DFT results

NaMn$_2$Sb$_3$O$_6$ in C2/m / r2SCAN+U / distance to the convex hull 340 meV/atom / density of states at the Fermi energy 0.07 per eV per atom / Sommerfeld parameter γ from the bare DOS at E$_F$ 1.9 mJ/(mol K²) / crystallographic density D$_x$ 5.79 g/cm³ / energy of formation including the spin-orbit interaction -1.321 eV per atom
Ag$_7$Au$_4$Sb in C2/m / r²SCAN / distance to the convex hull 36 meV/atom / E$_{coh}$ 3.06 eV per atom / density of states at the Fermi energy 0.26 per eV per atom / Sommerfeld parameter γ from the bare DOS at E$_F$ 7.2 mJ/(mol K²) / crystallographic density D$_x$ 12.78 g/cm³ / energy of formation including the spin-orbit interaction -0.025 eV per atom
Tb$_4$CoCd in F-43m / r²SCAN / distance to the convex hull 0.0 meV/atom / density of states at the Fermi energy 0.67 per eV per atom / Sommerfeld parameter γ from the bare DOS at E$_F$ 9.48 mJ/(mol K²) / crystallographic density D$_x$ 8.92 g/cm³
Ti$_2$Ni in I4/mmm / r²SCAN / distance to the convex hull 0.0 meV/atom / E$_{coh}$ 4.95 eV per atom / density of states at the Fermi energy 0.67 per eV per atom / Sommerfeld parameter γ from the bare DOS at E$_F$ 4.71 mJ/(mol K²) / crystallographic density D$_x$ 5.92 g/cm³
Sc2CuSi in P21/m / r²SCAN / distance to the convex hull 36 meV/atom / E$_{coh}$ 4.73 eV per atom / density of states at the Fermi energy 0.61 per eV per atom / Sommerfeld parameter γ from the bare DOS at E$_F$ 5.72 mJ/(mol K²) / crystallographic density D$_x$ 4.17 g/cm³
Co2AlGe2 in P-3m1 / r²SCAN / distance to the convex hull 81 meV/atom / E$_{coh}$ 4.34 eV per atom / density of states at the Fermi energy 0.34 per eV per atom / Sommerfeld parameter γ from the bare DOS at E$_F$ 4.00 mJ/(mol K²) / crystallographic density D$_x$ 7.28 g/cm³
CaCeH$_5$ in I4$_1$md / r²SCAN / distance to the convex hull 17 meV/atom / E$_{coh}$ 3.18 eV per atom / density of states at the Fermi energy 0.15 per eV per atom / Sommerfeld parameter γ from the bare DOS at E$_F$ 2.52 mJ/(mol K²) / crystallographic density D$_x$ 3.84 g/cm³
Pd$_5$Sn$_3$ in Cmmm / r²SCAN / distance to the convex hull 65 meV/atom / E$_{coh}$ 4.24 eV per atom / density of states at the Fermi energy 0.36 per eV per atom / Sommerfeld parameter γ from the bare DOS at E$_F$ 6.80 mJ/(mol K²) / crystallographic density D$_x$ 10.77 g/cm³ / energy of formation including the spin-orbit interaction -0.451 eV per atom
VNi$_{12}$Sn$_3$ in P4/mmm / r²SCAN / distance to the convex hull 5 meV/atom / E$_{coh}$ 4.55 eV per atom / density of states at the Fermi energy 0.27 per eV per atom / Sommerfeld parameter γ from the bare DOS at E$_F$ 10.4 mJ/(mol K²) / crystallographic density D$_x$ 9.52 g/cm³ / energy of formation including the spin-orbit interaction -0.152 eV per atom
La$_3$Al$_2$Sn$_2$ in Immm / r²SCAN / distance to the convex hull 0.0 meV/atom / E$_{coh}$ 4.41 eV per atom / density of states at the Fermi energy 0.41 per eV per atom / Sommerfeld parameter γ from the bare DOS at E$_F$ 6.72 mJ/(mol K²) / crystallographic density D$_x$ 5.75 g/cm³ / energy of formation including the spin-orbit interaction -0.765 eV per atom
Zr5Sn4 in P63/mcm / r²SCAN / distance to the convex hull 0.0 meV/atom / E$_{coh}$ 5.26 eV per atom / density of states at the Fermi energy 0.48 per eV per atom / Sommerfeld parameter γ from the bare DOS at E$_F$ 10.17 mJ/(mol K²) / crystallographic density D$_x$ 7.69 g/cm³ / energy of formation including the spin-orbit interaction -0.652 eV per atom
BaZn2InSn in P4/nmm / r²SCAN / distance to the convex hull 5 meV/atom / E$_{coh}$ 2.59 eV per atom / density of states at the Fermi energy 0.34 per eV per atom / Sommerfeld parameter γ from the bare DOS at E$_F$ 4.00 mJ/(mol K²) / crystallographic density D$_x$ 6.56 g/cm³ / energy of formation including the spin-orbit interaction -0.461 eV per atom
Y$_2$Ni$_3$PtAs$_4$ in P-4m2 / r²SCAN / distance to the convex hull 92 meV/atom / E$_{coh}$ 4.78 eV per atom / density of states at the Fermi energy 0.40 per eV per atom / Sommerfeld parameter γ from the bare DOS at E$_F$ 9.4 mJ/(mol K²) / crystallographic density D$_x$ 8.49 g/cm³ / energy of formation including the spin-orbit interaction -0.840 eV per atom
Ac2Al3Si in Pmm2 / r²SCAN / distance to the convex hull 0.0 meV/atom / E$_{coh}$ 4.32 eV per atom / density of states at the Fermi energy 0.38 per eV per atom / Sommerfeld parameter γ from the bare DOS at E$_F$ 5.40 mJ/(mol K²) / crystallographic density D$_x$ 5.87 g/cm³ / energy of formation including the spin-orbit interaction -0.569 eV per atom
HfPdAuGa in F-43m / r²SCAN / distance to the convex hull 116 meV/atom / E$_{coh}$ 4.75 eV per atom / density of states at the Fermi energy 0.37 per eV per atom / Sommerfeld parameter γ from the bare DOS at E$_F$ 3.48 mJ/(mol K²) / crystallographic density D$_x$ 13.48 g/cm³ / energy of formation including the spin-orbit interaction -0.582 eV per atom
FeNiIr$_2$ in C2/m / r²SCAN / distance to the convex hull 40 meV/atom / E$_{coh}$ 5.97 eV per atom / density of states at the Fermi energy 0.93 per eV per atom / Sommerfeld parameter γ from the bare DOS at E$_F$ 8.72 mJ/(mol K²) / crystallographic density D$_x$ 15.94 g/cm³ / energy of formation including the spin-orbit interaction -0.089 eV per atom